At the r²SCAN+rVV10 level, Rh(111)/Pb-terminated PbTiO3(100) (remark: this method failed a lab check: a work of adhesion's change between two substrates) shows a work of separation of 1.16 J/m², a work of adhesion (at most twice the metal's surface energy) of 1.16 J/m² and a contact angle of 124 degrees. According to DFT-PBEsol, TiTaB3 (151) (space group Cmcm) has a surface energy of 3.58 J/m2. At the r²SCAN+rVV10 level, monoclinic HfSe3(001) with a cubic ZnSe(100) overlayer shows a work of separation of 0.30 J/m², a shortest distance across of 2.96 Å and an interface dipole of 0.60 eV. At the DFT (r2SCAN) level, the (0001) surface of Hf4GaPb2N2 (space group P-6m2) shows a work function of 4.42 eV. According to DFT (r2SCAN), FeCoIr2Be2Si2 (space group P-4m2) has an absorption of a small sphere in water (400 to 700 nm) of 13 μm²/μm³ and an absorption of a small sphere in water (700 to 1350 nm) of 7.5 μm²/μm³. According to DFT-PBEsol, Na2H2ClF3 (space group Pm) has a shear modulus (Hill average) of 7.31 GPa, a Young's modulus (Hill average) of 18.76 GPa, a highest zone-centre vibration of the computed cell of 2054 cm⁻¹, an energy of mixing from NaHF2 and NaHCl2 in the Pnnm structure of 27.48 meV/atom, a Poisson's ratio (Hill average) of 0.283 and a longitudinal speed of sound in a polycrystal of 3.464 km/s. At the DFT (r2SCAN) level, NiRhPt2 (space group P4/mmm) shows a resistivity times mean free path along worst axis of 5.44 ×10⁻¹⁶ Ω m² and a spin polarisation of current of -1 %. At the hybrid DFT (HSE06) level, Tl on La's site in amorphous La2O3 (mean over sites) (remark: this method failed its lab check; a learned potential made the glass) shows an effective correlation energy U (charge -1) of -0.96 eV. At the DD-RSH-CAM level, K_Ba in Ba3Sc4O9 (space group R-3m) (site 6c at 0 0 0.42) (remark: further charges may be stable) shows a transition level above valence band (0/-1) of 1.19 eV and a transition level below conduction band (0/-1) of 4.92 eV. At the DFT (r2SCAN) level, the (101) surface of HfTaSn (space group I4/mmm) (ending in half a plane of Ta over Sn) shows an outer atoms move out from slab middle (Ta) of -0.61 Å. At the DFT (r2SCAN) level, Co28Al (space group I-43m) shows a states at the Fermi level per eV per atom of its element (Co 3d) of 0.54 and a states at the Fermi level per eV per atom of its element (Al 3p) of 0.28. According to DFT (r2SCAN), TiPd3Au (space group P-1) has a mean Bader charge (Ti) of 1.58 e, a mean Bader charge (Pd) of -0.34 e and a mean Bader charge (Au) of -0.56 e. According to DFT (r2SCAN), La2RhPd3In2 (space group P3m1) has a states at the Fermi level of 0.49 per eV per atom. At the DFT (r2SCAN) level, ZnGa4Al (space group C2/c) shows a states at the Fermi level per eV per atom of its element (Zn 3d) of 0.014, a states at the Fermi level per eV per atom of its element (Ga 4s) of 0.11, a states at the Fermi level per eV per atom of its element (Ga 4p) of 0.28 and a states at the Fermi level per eV per atom of its element (Al 3p) of 0.23. According to DFT (r2SCAN), MoWB2O8 (space group P-4) (2 + 2 superlattice) has a volume of 15.1 Å³/atom. At the r²SCAN+rVV10 level, Tl2AgICl4 (space group P2/m) shows a nearest neighbours (Ag–Cl) of 2.39 Å, a nearest neighbours (I–Cl) of 2.56 Å and a nearest neighbours (Tl–Cl) of 3.04 Å. At the DFT (r2SCAN) level, Co3Ga (111) (space group Fm-3m) (terminated by a half-occupied layer of Ga over Co) shows a tensile surface stress averaged over directions of 2.7 N/m. According to DFT (r2SCAN), Ru2CrGa (space group P4/mmm) has an electrons per atom (filled shells, Ga 4p) of 2.1 and a band centre from the Fermi level (filled shells, Ga 4p) of -4.02 eV. According to r²SCAN with HSE06 band edges, Tm_i in Tm3B5O12 (space group Pmna) has a unpaired electrons outside 4f shells (charge +3) of 0.00, a unpaired electrons outside 4f shells (charge +2) of 1, a unpaired electrons outside 4f shells (charge +1) of 2, a unpaired electrons outside 4f shells (charge 0) of 3 and a unpaired electrons outside 4f shells (charge -1) of 2. At the r²SCAN with spin–orbit coupling level, free holes in Sr3Al2Ge2 (space group Immm) (remark: The undoped crystal's own electrons and holes change the coefficient by 10 μV/K or more up to 10²¹ per cm³ at 300 K, up to 10²¹ at 600 K and up to 10²¹ at 900 K, and the second set's often at heavier doping and lower temperature too. Those values, of which some even have their sign reversed, hang on the overlap, and on giving electrons and holes the same relaxation time. r2SCAN can close a real gap. HSE06 gives these bands no gap) shows a Seebeck coefficient at 900 K (doping 1e+18 per cm³) of -8 μV/K, a Seebeck coefficient at 900 K (doping 1e+19 per cm³) of -8 μV/K, a Seebeck coefficient at 900 K (doping 1e+20 per cm³) of -9 μV/K and a Seebeck coefficient at 900 K (doping 1e+21 per cm³) of -13 μV/K. According to DFT (r2SCAN), Mg3Cu2AgIn3 (space group P-62m) has a plasma frequency of 6.48 eV, a rms Fermi velocity of 10.1 ×10⁵ m/s, a resistivity times mean free path of 12.5 ×10⁻¹⁶ Ω m², a lowest plasma frequency of 6.00 eV, a highest plasma frequency of 7.35 eV and a resistivity times mean free path along best axis of 10.2 ×10⁻¹⁶ Ω m². At the the study of adsorption in BEEF-vdW (on RPBE's structures) level, CrFeCo4Al2 (01-18) (space group R-3m) shows a spread of the adsorption energy of H over BEEF-vdW's ensemble of 0.09 eV, a spread of the adsorption energy of CO over BEEF-vdW's ensemble of 0.12 eV and a spread of the adsorption energy of H less that of CO over BEEF-vdW's ensemble of 0.10 eV. According to HSE06+D3, a 2D sheet of ordered W0.5Mo0.5S0.5Se1.5 (space group P2_1/m) (4 layers) has a cleavage energy of 0.39 J/m2. According to r²SCAN and HSE06, IrTa(PO4)3 (space group P1) has a static permittivity of 9.8. At the r²SCAN+rVV10 level, SnSiC3 (space group R-3m) shows a density of 5.079 g/cm³, a mean distance to the nearest neighbour of 1.782 Å, a lattice constant a of 3.218 Å, a lattice constant c of 39.99 Å and a mean distance from the Sn site to its 4 nearest neighbours of 2.108 Å. According to DFT-PBEsol, TaNb2Mn (space group Immm) (on the lattice of HfNb2Mn) (remark: without LO-TO splitting) has a top optical phonon of 260 cm-1. At the DFT (LDA) level, zinc tin diarsenide (space group R3m) shows a density of states within about 0.2 eV of the Fermi level of 0.085 states/eV per atom. According to DFT (r2SCAN), ZrTi2Fe4As4 (space group Pm) has a field gradient Vzz (Zr) of -3.90 ×10²¹ V/m², a field gradient's asymmetry (Zr) of 0.87, a quadrupole coupling size (Zr) of 16.6 MHz and a highest NQR line (Zr) of 4.48 MHz. According to DFT (r2SCAN), Ta_Nb (site 2 of 2) in Nb2TiSiC4 (space group P3m1) (1 in 8) has a lattice constant a of 3.331 Å, a lattice constant c of 10.76 Å, a mean distance from the doped site to its 4 nearest neighbours of 2.064 Å and a change in volume per atom of -0.028 %. At the DFT (r2SCAN) level, Zn3AsTe2 (001) (space group Cc) shows a surface energy of 0.20 J/m2. According to r²SCAN with HSE06 band edges, Cl_S in perovskite strontium hafnium sulfide (space group Pnma) (site 4c at 0.48 0.25 0.59) has a transition level above valence band (+1/0) of 2.32 eV and a transition level below conduction band (+1/0) of 0.00 eV. At the DFT (r2SCAN) level, Ni2GeSi (space group Pmn21) shows a field gradient Vzz (Ge) of -5.95 ×10²¹ V/m², a field gradient's asymmetry (Ge) of 0.67, a quadrupole coupling size (Ge) of 28.2 MHz, a highest NQR line (Ge) of 4.52 MHz, a field gradient Vzz (Si) of 2.33 ×10²¹ V/m² and a field gradient's asymmetry (Si) of 0.94.